crystal  symmetry  functional  result
tetragonal PdCuIn4  #123  r2SCAN  unscreened Drude plasma frequency ħω_p 7.56 eV; smallest principal Drude plasma energy ħω_p 7.21 eV; lowest plasmon excitation energy 11.88 eV; plasmonic quality factor −ε1/ε2 at 633 nm 0.52; solar absorptivity of the opaque material 22 %; visible transmittance T_vis at a film thickness of 10 nm 17 %
monoclinic Y2Rh2Sn  #15  r2SCAN  unscreened Drude plasma frequency ħω_p 2.94 eV; smallest principal Drude plasma energy ħω_p 2.24 eV; lowest plasmon excitation energy 13.05 eV; solar absorptivity of the opaque material 44 %; visible transmittance T_vis at a film thickness of 10 nm 27 %; spectral width of the hyperbolic regime 0.00 eV
tetragonal Ta4CuGe  #97  r2SCAN  unscreened Drude plasma frequency ħω_p 3.51 eV; smallest principal Drude plasma energy ħω_p 2.78 eV; lowest plasmon excitation energy 20.14 eV; solar absorptivity of the opaque material 45 %; visible transmittance T_vis at a film thickness of 10 nm 23 %; spectral width of the hyperbolic regime 0.00 eV
tetragonal Hf4PtAg  #123  r2SCAN  unscreened Drude plasma frequency ħω_p 3.89 eV; smallest principal Drude plasma energy ħω_p 2.70 eV; lowest plasmon excitation energy 13.42 eV; solar absorptivity of the opaque material 43 %; visible transmittance T_vis at a film thickness of 10 nm 20 %; spectral width of the hyperbolic regime 0.00 eV
ZnGa4Al5  Pmmm  r2SCAN  unscreened Drude plasma frequency ħω_p 12.11 eV; smallest principal Drude plasma energy ħω_p 11.78 eV; lowest plasmon excitation energy 14.74 eV; plasmonic quality factor −ε1/ε2 at 633 nm 2.8; solar absorptivity of the opaque material 8 %; visible transmittance T_vis at a film thickness of 10 nm 7 %
SrRh2Sn2  P4/nmm  r2SCAN  unscreened Drude plasma frequency ħω_p 3.67 eV; smallest principal Drude plasma energy ħω_p 2.41 eV; lowest plasmon excitation energy 12.13 eV; plasmonic quality factor −ε1/ε2 at 633 nm 0.49; solar absorptivity of the opaque material 37 %; visible transmittance T_vis at a film thickness of 10 nm 37 %
tetragonal Ba2Ag3AuBi4  #115  r2SCAN+rVV10  unscreened Drude plasma frequency ħω_p 3.98 eV; smallest principal Drude plasma energy ħω_p 1.76 eV; lowest plasmon excitation energy 10.65 eV; solar absorptivity of the opaque material 48 %; visible transmittance T_vis at a film thickness of 10 nm 26 %; spectral width of the hyperbolic regime 0.00 eV
rhombohedral V5Zn2C3  #166  r2SCAN  unscreened Drude plasma frequency ħω_p 2.28 eV; smallest principal Drude plasma energy ħω_p 1.75 eV; lowest plasmon excitation energy 13.26 eV; solar absorptivity of the opaque material 44 %; visible transmittance T_vis at a film thickness of 10 nm 21 %; spectral width of the hyperbolic regime 0.00 eV
tetragonal Y2Pd3AuSn4  #115  r2SCAN  unscreened Drude plasma frequency ħω_p 5.13 eV; smallest principal Drude plasma energy ħω_p 4.90 eV; lowest plasmon excitation energy 13.03 eV; plasmonic quality factor −ε1/ε2 at 633 nm 0.33; solar absorptivity of the opaque material 41 %; visible transmittance T_vis at a film thickness of 10 nm 33 %
NbRhPd2  P4/mmm  r2SCAN  unscreened Drude plasma frequency ħω_p 3.37 eV; lowest plasmon excitation energy 9.09 eV; solar absorptivity of the opaque material 37 %; visible transmittance T_vis at a film thickness of 10 nm 8 %; spectral width of the hyperbolic regime 0.00 eV; average imaginary part of the interband relative permittivity (800–2500 nm) 33
orthorhombic AgAu2Zn3  #65  r2SCAN  unscreened Drude plasma frequency ħω_p 8.43 eV; smallest principal Drude plasma energy ħω_p 7.94 eV; plasmonic quality factor −ε1/ε2 at 633 nm 1.5; solar absorptivity of the opaque material 18 %; visible transmittance T_vis at a film thickness of 10 nm 33 %; spectral width of the hyperbolic regime 0.00 eV
C14 Laves phase ZrFe2  -  r2SCAN  unscreened Drude plasma frequency ħω_p 3.18 eV; smallest principal Drude plasma energy ħω_p 2.92 eV; lowest plasmon excitation energy 9.44 eV; solar absorptivity of the opaque material 41 %; visible transmittance T_vis at a film thickness of 10 nm 16 %; spectral width of the hyperbolic regime 0.00 eV
tetragonal Y2Rh4Ge3Sb  #115  r2SCAN  unscreened Drude plasma frequency ħω_p 3.97 eV; smallest principal Drude plasma energy ħω_p 2.74 eV; lowest plasmon excitation energy 18.23 eV; plasmonic quality factor −ε1/ε2 at 633 nm 0.22; solar absorptivity of the opaque material 43 %; visible transmittance T_vis at a film thickness of 10 nm 34 %
orthorhombic CaAg7Al5  #44  r2SCAN  unscreened Drude plasma frequency ħω_p 4.38 eV; smallest principal Drude plasma energy ħω_p 3.74 eV; lowest plasmon excitation energy 8.70 eV; plasmonic quality factor −ε1/ε2 at 633 nm 0.54; solar absorptivity of the opaque material 30 %; visible transmittance T_vis at a film thickness of 10 nm 20 %
AgIn2Ga  Amm2  r2SCAN  unscreened Drude plasma frequency ħω_p 8.14 eV; smallest principal Drude plasma energy ħω_p 7.53 eV; lowest plasmon excitation energy 11.41 eV; plasmonic quality factor −ε1/ε2 at 633 nm 1.4; solar absorptivity of the opaque material 17 %; visible transmittance T_vis at a film thickness of 10 nm 16 %
cubic CuAgSn  #216  r2SCAN  unscreened Drude plasma frequency ħω_p 8.36 eV; lowest plasmon excitation energy 11.06 eV; plasmonic quality factor −ε1/ε2 at 633 nm 3.5; solar absorptivity of the opaque material 21 %; visible transmittance T_vis at a film thickness of 10 nm 50 %; average imaginary part of the interband relative permittivity (800–2500 nm) 24
FeRhIr  I4mm  r2SCAN  unscreened Drude plasma frequency ħω_p 4.71 eV; plasmonic quality factor −ε1/ε2 at 633 nm 0.53; solar absorptivity of the opaque material 25 %; visible transmittance T_vis at a film thickness of 10 nm 10 %; average imaginary part of the interband relative permittivity (800–2500 nm) 93
NbRhCu  I4mm  r2SCAN  unscreened Drude plasma frequency ħω_p 3.60 eV; smallest principal Drude plasma energy ħω_p 3.26 eV; lowest plasmon excitation energy 12.05 eV; solar absorptivity of the opaque material 46 %; visible transmittance T_vis at a film thickness of 10 nm 15 %; spectral width of the hyperbolic regime 0.00 eV
tetragonal NiRh4ZnIn2  #123  r2SCAN  unscreened Drude plasma frequency ħω_p 4.24 eV; smallest principal Drude plasma energy ħω_p 4.14 eV; lowest plasmon excitation energy 17.44 eV; plasmonic quality factor −ε1/ε2 at 633 nm 0.15; solar absorptivity of the opaque material 40 %; visible transmittance T_vis at a film thickness of 10 nm 22 %
orthorhombic ScAgGaSn  #47  r2SCAN  unscreened Drude plasma frequency ħω_p 5.68 eV; smallest principal Drude plasma energy ħω_p 5.51 eV; lowest plasmon excitation energy 13.62 eV; plasmonic quality factor −ε1/ε2 at 633 nm 0.23; solar absorptivity of the opaque material 36 %; visible transmittance T_vis at a film thickness of 10 nm 19 %
tetragonal KRuP  #129  r2SCAN+rVV10  unscreened Drude plasma frequency ħω_p 2.61 eV; smallest principal Drude plasma energy ħω_p 1.76 eV; lowest plasmon excitation energy 4.32 eV; width of the transparency window above the plasmon 0.00 eV; solar absorptivity of the opaque material 66 %; visible transmittance T_vis at a film thickness of 10 nm 43 %
tetragonal HfAgIn2  #123  r2SCAN  unscreened Drude plasma frequency ħω_p 4.89 eV; smallest principal Drude plasma energy ħω_p 4.69 eV; lowest plasmon excitation energy 12.73 eV; solar absorptivity of the opaque material 42 %; visible transmittance T_vis at a film thickness of 10 nm 17 %; spectral width of the hyperbolic regime 0.00 eV
orthorhombic CrFe3  #71  r2SCAN  unscreened Drude plasma frequency ħω_p 4.24 eV; smallest principal Drude plasma energy ħω_p 3.72 eV; lowest plasmon excitation energy 7.16 eV; solar absorptivity of the opaque material 41 %; visible transmittance T_vis at a film thickness of 10 nm 17 %; spectral width of the hyperbolic regime 0.00 eV
hexagonal Ta2Ni3Ge  #194  r2SCAN  unscreened Drude plasma frequency ħω_p 3.31 eV; smallest principal Drude plasma energy ħω_p 2.81 eV; lowest plasmon excitation energy 20.99 eV; plasmonic quality factor −ε1/ε2 at 633 nm 0.00; solar absorptivity of the opaque material 41 %; visible transmittance T_vis at a film thickness of 10 nm 22 %